First-principles data

r²SCAN+rVV10 predicts that a-Si<sub>0.67</sub>Zr<sub>0.17</sub>Al<sub>0.09</sub>Mg<sub>0.07</sub>O<sub>x</sub>N<sub>y</sub> (N/(N+O) = 0.28) (remark: a learned potential made the glass) has a c<sub>v</sub> (harmonic, 500 K) of 0.835 J g⁻¹ K⁻¹ and a c<sub>v</sub> (harmonic, 600 K) of 0.885 J g⁻¹ K⁻¹.
r²SCAN+rVV10 predicts that amorphous La54Hf24Al22 oxynitride with 48% N (remark: a learned potential made the glass) has a c<sub>v</sub> (harmonic, 500 K) of 0.364 J g⁻¹ K⁻¹ and a c<sub>v</sub> (harmonic, 600 K) of 0.374 J g⁻¹ K⁻¹.
r²SCAN+rVV10 gives a-Sn<sub>0.69</sub>W<sub>0.16</sub>Zn<sub>0.15</sub>O<sub>2.01</sub> (remark: a learned potential made the glass) a c<sub>v</sub> (harmonic, 100 K) of 0.160 J g⁻¹ K⁻¹, a c<sub>v</sub> (harmonic, 150 K) of 0.234 J g⁻¹ K⁻¹, a c<sub>v</sub> (harmonic, 200 K) of 0.292 J g⁻¹ K⁻¹, a c<sub>v</sub> (harmonic, 250 K) of 0.335 J g⁻¹ K⁻¹, a c<sub>v</sub> (harmonic, 300 K) of 0.367 J g⁻¹ K⁻¹ and a c<sub>v</sub> (harmonic, 400 K) of 0.410 J g⁻¹ K⁻¹.
r²SCAN+rVV10 predicts that a-Se<sub>94</sub>Sn<sub>6</sub> (remark: a learned potential made the glass) has a c<sub>v</sub> (harmonic, 100 K) of 0.224 J g⁻¹ K⁻¹, a c<sub>v</sub> (harmonic, 150 K) of 0.261 J g⁻¹ K⁻¹, a c<sub>v</sub> (harmonic, 200 K) of 0.278 J g⁻¹ K⁻¹, a c<sub>v</sub> (harmonic, 250 K) of 0.288 J g⁻¹ K⁻¹, a c<sub>v</sub> (harmonic, 300 K) of 0.293 J g⁻¹ K⁻¹ and a c<sub>v</sub> (harmonic, 400 K) of 0.299 J g⁻¹ K⁻¹.
r²SCAN+rVV10 predicts that a-Ta<sub>0.85</sub>W<sub>0.15</sub>O<sub>2.575</sub> (remark: a learned potential made the glass) has a c<sub>v</sub> (harmonic, 100 K) of 0.131 J g⁻¹ K⁻¹, a c<sub>v</sub> (harmonic, 150 K) of 0.190 J g⁻¹ K⁻¹, a c<sub>v</sub> (harmonic, 200 K) of 0.235 J g⁻¹ K⁻¹, a c<sub>v</sub> (harmonic, 250 K) of 0.269 J g⁻¹ K⁻¹, a c<sub>v</sub> (harmonic, 300 K) of 0.295 J g⁻¹ K⁻¹ and a c<sub>v</sub> (harmonic, 400 K) of 0.330 J g⁻¹ K⁻¹.
r²SCAN+rVV10 gives a-Ti<sub>0.37</sub>Ta<sub>0.33</sub>Nb<sub>0.3</sub>O<sub>2.315</sub> (remark: a learned potential made the glass) a c<sub>v</sub> (harmonic, 100 K) of 0.173 J g⁻¹ K⁻¹, a c<sub>v</sub> (harmonic, 150 K) of 0.263 J g⁻¹ K⁻¹, a c<sub>v</sub> (harmonic, 200 K) of 0.333 J g⁻¹ K⁻¹, a c<sub>v</sub> (harmonic, 250 K) of 0.386 J g⁻¹ K⁻¹, a c<sub>v</sub> (harmonic, 300 K) of 0.426 J g⁻¹ K⁻¹ and a c<sub>v</sub> (harmonic, 400 K) of 0.479 J g⁻¹ K⁻¹.
r²SCAN gives amorphous B<sub>13</sub>Co<sub>22</sub>Fe<sub>55</sub>Mo<sub>10</sub> alloy (remark: a learned potential made the glass) a c<sub>v</sub> (harmonic, 500 K) of 0.435 J g⁻¹ K⁻¹ and a c<sub>v</sub> (harmonic, 600 K) of 0.442 J g⁻¹ K⁻¹.
r²SCAN+rVV10 predicts that a-Nb<sub>0.35</sub>Si<sub>0.07</sub>Te<sub>0.58</sub>O<sub>2.175</sub> (remark: a learned potential made the glass) has a c<sub>v</sub> (harmonic, 100 K) of 0.191 J g⁻¹ K⁻¹, a c<sub>v</sub> (harmonic, 150 K) of 0.273 J g⁻¹ K⁻¹, a c<sub>v</sub> (harmonic, 200 K) of 0.335 J g⁻¹ K⁻¹, a c<sub>v</sub> (harmonic, 250 K) of 0.381 J g⁻¹ K⁻¹, a c<sub>v</sub> (harmonic, 300 K) of 0.416 J g⁻¹ K⁻¹ and a c<sub>v</sub> (harmonic, 400 K) of 0.462 J g⁻¹ K⁻¹.
r²SCAN+rVV10 predicts that a-Si<sub>0.7</sub>Ca<sub>0.24</sub>B<sub>0.06</sub>O<sub>x</sub>N<sub>y</sub> (N/(N+O) = 0.68) (remark: a learned potential made the glass) has a c<sub>v</sub> (harmonic, 500 K) of 0.930 J g⁻¹ K⁻¹ and a c<sub>v</sub> (harmonic, 600 K) of 0.990 J g⁻¹ K⁻¹.
r²SCAN+rVV10 predicts that a-Ge<sub>15</sub>P<sub>15</sub>Se<sub>35</sub>Te<sub>35</sub> (remark: a learned potential made the glass) has a c<sub>v</sub> (harmonic, 500 K) of 0.278 J g⁻¹ K⁻¹ and a c<sub>v</sub> (harmonic, 600 K) of 0.280 J g⁻¹ K⁻¹.
r²SCAN+rVV10 gives a-Ge<sub>18</sub>Se<sub>82</sub> (remark: a learned potential made the glass) a c<sub>v</sub> (harmonic, 100 K) of 0.221 J g⁻¹ K⁻¹, a c<sub>v</sub> (harmonic, 150 K) of 0.264 J g⁻¹ K⁻¹, a c<sub>v</sub> (harmonic, 200 K) of 0.285 J g⁻¹ K⁻¹, a c<sub>v</sub> (harmonic, 250 K) of 0.297 J g⁻¹ K⁻¹, a c<sub>v</sub> (harmonic, 300 K) of 0.303 J g⁻¹ K⁻¹ and a c<sub>v</sub> (harmonic, 400 K) of 0.311 J g⁻¹ K⁻¹.
r²SCAN+rVV10 gives amorphous Si56Al44 oxide (remark: a learned potential made the glass) a c<sub>v</sub> (harmonic, 100 K) of 0.257 J g⁻¹ K⁻¹, a c<sub>v</sub> (harmonic, 150 K) of 0.415 J g⁻¹ K⁻¹, a c<sub>v</sub> (harmonic, 200 K) of 0.551 J g⁻¹ K⁻¹, a c<sub>v</sub> (harmonic, 250 K) of 0.664 J g⁻¹ K⁻¹, a c<sub>v</sub> (harmonic, 300 K) of 0.758 J g⁻¹ K⁻¹ and a c<sub>v</sub> (harmonic, 400 K) of 0.897 J g⁻¹ K⁻¹.